Simulation summary

NaCaScF6 [P3] was studied in GGA-PBEsol, where its softest optical mode frequency at q = 0 (negative if unstable) equals 61.86 cm⁻¹, its one-third of the trace of the high-frequency dielectric tensor equals 2.580, its isotropically averaged refractive index n(λ → ∞) equals 1.606 and its refractive index difference n$_e$ − n$_o$ equals 0.041.